compound	symmetry	theory	remark	result
Sr2Ag(PO4)2	C2/m, monoclinic	r²SCAN	-	second-order elastic constant C46 9.2 GPa
Sr6GaN2	C2/m, monoclinic	r2SCAN+rVV10	-	second-order elastic constant C44 22.1 GPa; second-order elastic constant C55 19.6 GPa; second-order elastic constant C66 22.2 GPa; second-order elastic constant C15 9.3 GPa; second-order elastic constant C25 0.8 GPa; second-order elastic constant C35 -10.5 GPa
Fe2Al3Si3	P2_1/c, monoclinic	r²SCAN	-	second-order elastic constant C46 2.9 GPa
BaAgMgF6	C2/m, monoclinic	r²SCAN	-	second-order elastic constant C46 -4.7 GPa
C2H6O2	P212121	r2SCAN+rVV10	-	second-order elastic constant C11 18.7 GPa; second-order elastic constant C12 6.1 GPa; second-order elastic constant C13 13.5 GPa; second-order elastic constant C22 22.3 GPa; second-order elastic constant C23 5.0 GPa; second-order elastic constant C33 31.9 GPa
Na2InAlS4	I-4, tetragonal	r2SCAN+rVV10	-	second-order elastic constant C11 76.9 GPa; second-order elastic constant C12 30.0 GPa; second-order elastic constant C13 32.6 GPa; second-order elastic constant C33 28.4 GPa; second-order elastic constant C44 20.5 GPa; second-order elastic constant C66 2.6 GPa
Sr3SbAs2	P-62m, hexagonal	r2SCAN+rVV10	-	second-order elastic constant C11 73.2 GPa; second-order elastic constant C12 31.9 GPa; second-order elastic constant C13 21.2 GPa; second-order elastic constant C33 74.3 GPa; second-order elastic constant C44 24.6 GPa
PdN2Se	Cmcm, orthorhombic	r2SCAN+rVV10	elastically unstable	second-order elastic constant C11 38.7 GPa; second-order elastic constant C12 3.0 GPa; second-order elastic constant C13 13.5 GPa; second-order elastic constant C22 6.7 GPa; second-order elastic constant C23 7.9 GPa; second-order elastic constant C33 53.3 GPa
Y6RhS5	C2/m, monoclinic	r²SCAN	-	second-order elastic constant C46 13.7 GPa
La2ZnIn2	C2/m, monoclinic	r²SCAN	-	second-order elastic constant C44 46.2 GPa; second-order elastic constant C55 22.2 GPa; second-order elastic constant C66 32.3 GPa; second-order elastic constant C15 -0.1 GPa; second-order elastic constant C25 2.6 GPa; second-order elastic constant C35 3.3 GPa
Ba2Cu3O5	Immm, orthorhombic	r²SCAN	-	second-order elastic constant C44 36.8 GPa; second-order elastic constant C55 33.4 GPa; second-order elastic constant C66 72.2 GPa
Ti4WCo3	P4/mmm, tetragonal	r²SCAN	-	second-order elastic constant C11 261 GPa; second-order elastic constant C12 135 GPa; second-order elastic constant C13 114 GPa; second-order elastic constant C33 266 GPa; second-order elastic constant C44 83.2 GPa; second-order elastic constant C66 80.5 GPa
Mn2TiS6	P-3m1, trigonal	r2SCAN+rVV10	-	second-order elastic constant C11 152 GPa; second-order elastic constant C12 28.6 GPa; second-order elastic constant C13 13.1 GPa; second-order elastic constant C33 34.3 GPa; second-order elastic constant C44 12.1 GPa; second-order elastic constant C14 -4.7 GPa
La5BiSb4	R-3m, rhombohedral	r2SCAN+rVV10	-	second-order elastic constant C11 97.6 GPa; second-order elastic constant C12 28.8 GPa; second-order elastic constant C13 42.4 GPa; second-order elastic constant C33 84.3 GPa; second-order elastic constant C44 47.8 GPa; second-order elastic constant C14 19.0 GPa
ZrGeTe3Se	Cmc21	r2SCAN+rVV10	-	second-order elastic constant C44 12.4 GPa; second-order elastic constant C55 20.4 GPa; second-order elastic constant C66 13.6 GPa
Sc2Co12As7	P-6, hexagonal	r²SCAN	-	second-order elastic constant C11 295 GPa; second-order elastic constant C12 138 GPa; second-order elastic constant C13 117 GPa; second-order elastic constant C33 247 GPa; second-order elastic constant C44 76.6 GPa
MgCr4Se8	F-43m	r²SCAN	-	second-order elastic constant C11 70.4 GPa; second-order elastic constant C12 41.5 GPa; second-order elastic constant C44 24.2 GPa
ZnAl2SiO6	C2/c, monoclinic	r²SCAN	-	second-order elastic constant C44 13.1 GPa; second-order elastic constant C55 43.5 GPa; second-order elastic constant C66 50.5 GPa; second-order elastic constant C15 -8.2 GPa; second-order elastic constant C25 3.7 GPa; second-order elastic constant C35 -11.7 GPa
Cu7Ge	Fm-3m	r²SCAN	-	second-order elastic constant C11 183 GPa; second-order elastic constant C12 140 GPa; second-order elastic constant C44 81.0 GPa
C3H10N10O	P-1, triclinic	r2SCAN+rVV10	-	second-order elastic constant C11 19.4 GPa; second-order elastic constant C12 10.0 GPa; second-order elastic constant C13 11.9 GPa; second-order elastic constant C22 54.5 GPa; second-order elastic constant C23 15.0 GPa; second-order elastic constant C33 47.7 GPa
ScRhSn	P-62m, hexagonal	r²SCAN	-	second-order elastic constant C11 209 GPa; second-order elastic constant C12 111 GPa; second-order elastic constant C13 108 GPa; second-order elastic constant C33 123 GPa; second-order elastic constant C44 64.7 GPa
Sb2As	C2/m	r2SCAN+rVV10	-	second-order elastic constant C46 0.5 GPa
Zr2NbSi2	P4/mbm	r²SCAN	-	second-order elastic constant C11 319 GPa; second-order elastic constant C12 85.7 GPa; second-order elastic constant C13 97.0 GPa; second-order elastic constant C33 240 GPa; second-order elastic constant C44 127 GPa; second-order elastic constant C66 108 GPa
CaLaIr4	F-43m, cubic	r²SCAN	-	second-order elastic constant C11 244 GPa; second-order elastic constant C12 154 GPa; second-order elastic constant C44 65.2 GPa